First-principles data

Formula & Space group & System & Method & Remark & Result \\
\hline
hexagonal Sb$_2$Te & - & (01$\bar{1}$1) face, Te-terminated, with Sb beneath & r²SCAN+rVV10 & - & outer atoms move out from slab middle (Te) 0.01 Å \\
Ba2EuWO6 & R-3 & - & r2SCAN meta-GGA & - & magnetic moment 0.70 μB per atom \\
Cu$_2$STe & I$\bar{4}$2d, no. 122 & - & TM & doubtful: it includes the strain energy of another functional's geometry & formation energy -0.02 eV per atom \\
lanthanum nickel silicide (La$_2$NiSi$_2$) & C2/m, no. 12 & - & r2SCAN meta-GGA & - & mean Bader charge (La) 1.38 e; mean Bader charge (Ni) -0.73 e; mean Bader charge (Si) -1.01 e \\
C$_{11}$H$_{19}$NO$_8$ & P2$_1$, no. 4 & - & r²SCAN+rVV10 shifted to the HSE06 gap & - & refractive index at long wavelengths 1.62; electronic permittivity 2.62; refractive index at 589 nm 1.64; birefringence at long wavelengths 0.029; birefringence at 589 nm 0.041; Abbe number 36 \\
BaPd4As6 & C2/c & - & r2SCAN meta-GGA & - & volume 20.1 Å³ per atom \\
K$_2$Mn$_2$C$_{12}$O$_{12}$·2H$_2$O & P2$_1$/c, no. 14 & - & r²SCAN+rVV10 & - & electron density of states mass 13 m_e; effective density of conduction states at 300 K 1.1e+21 per cm³; distance to the next conduction band of its spin 0.00 eV; hole density of states mass 23 m_e; effective density of valence states at 300 K 2.8e+21 per cm³; distance to the next valence band of its spin 0.00 eV \\
indium scandium nitride (In$_5$ScN$_6$) & P31m, no. 157 & - & HSE06 hybrid DFT & - & computed smallest direct gap 1.656 eV; hole mass (harmonic mean over directions) 0.484 m_e \\
intermetallic Ca$_4$Au$_3$Zn & Pmm2, no. 25 & - & r2SCAN meta-GGA & - & states at Fermi level with spin-orbit coupling 0.56 per eV per atom \\
hafnium ruthenium iodide (HfRuI$_6$) & P$\bar{3}$1m, no. 162 & - & HSE06 hybrid DFT & - & computed band gap 2.29 eV \\
C$_{17}$H$_{15}$BrO$_3$ & P$\bar{1}$, no. 2 & - & r²SCAN+rVV10 & - & energy above hull 243 meV/atom; cohesive energy 5.02 eV/atom; density 1.67 g/cm³ \\
strontium aluminum plutonium oxide (SrAlPuO$_6$) & P$\bar{3}$1c, no. 163 & - & r2SCAN meta-GGA & - & formation energy -2.82 eV per atom \\
Ba3In2Ge4 & C2/m & - & HSE06 hybrid DFT & - & density of states within about 0.2 eV of the Fermi level 0.071 states/eV per atom \\
yttrium platinum germanide (Y$_3$Pt$_4$Ge$_2$) & C2/m, no. 12 & - & r2SCAN meta-GGA & - & plasma frequency 3.77 eV; rms Fermi velocity 5.00 ×10⁵ m/s; resistivity times mean free path 18.3 ×10⁻¹⁶ Ω m²; lowest plasma frequency 2.85 eV; highest plasma frequency 5.00 eV; resistivity times mean free path along best axis 11.2 ×10⁻¹⁶ Ω m² \\
α-Ti$_3$AlC$_2$(0001) on a MoSi2-type OsAl$_2$(001) substrate & - & - & r²SCAN+rVV10 with HSE06 band edges & this method failed a lab check: a barrier's change between two metals on one substrate & electron barrier 0.46 eV; hole barrier 0.57 eV \\
orthorhombic cobalt ditelluride & - & - & r²SCAN+SOC & - & spin magnetisation 0.17 T \\